Calculated properties

LiCo₂CrO₄ (P2/m) / r2SCAN+U / volume of the unit cell (Z = 1) 72.64 Å³